Simulation summary

At the HSE06 level, Sc4HfTiIn6 (space group I4/mmm) shows a DOS near EF (about ±0.4 eV) of 0.409 states/eV per atom, a spin polarization near EF of 42.33 % and a largest local spin magnetic moment μ_spin of 1.304 μB.
According to HSE06, a lead dopant on an indium site in PdNiIn4 (space group Fmmm) (substituted fraction x = 1/16) has a DOS near EF (about ±0.4 eV) of 0.357 states/eV per atom.
At the r2SCAN+SOC level, Mg2Y2Rh4SnSi3 (space group P1) shows a DOS near EF (about ±0.4 eV) of 0.422 states/eV per atom.
At the PBEsol level, Ga3Cu3SeS5 (space group P31m) shows a DOS near EF (about ±0.4 eV) of 0.212 states/eV per atom.